Computed values

HgRb₆Se₄ (P6₃mc, #186) / r2SCAN and r2SCAN+rVV10 / refractive index n_⊥ for polarisation normal to c: 1.964 / index of refraction for c-polarized light: 1.987
NaH₆TeO₆F (R3, #146) / DFT (r2SCAN) / refractive index n_⊥ for polarisation normal to c: 1.587 / index of refraction for c-polarized light: 1.614
K₂HAsO₄·6H₂O (Cc, #9) / DFT (r2SCAN) / refractive index n for polarisation along θ = 48° from z, φ = 0° from x: 1.468 / refractive index for light polarized along the b axis: 1.478 / refractive index n for polarisation along θ = 42° from z, φ = 180° from x: 1.486
Cu(C₄H₄N₂)(SCN) (P2₁, #4) / DFT (r2SCAN) / refractive index n for polarisation along θ = 73° from z, φ = 0° from x: 1.712 / refractive index n for polarisation along θ = 17° from z, φ = 180° from x: 1.924 / refractive index for light polarized along the b axis: 2.182